Computed values

compound	symmetry	method	volume of the unit cell [Å³]	number of atoms in the cell
Th4PaPt4Cd	P4/m, tetragonal	DFT-r2SCAN	246.5	10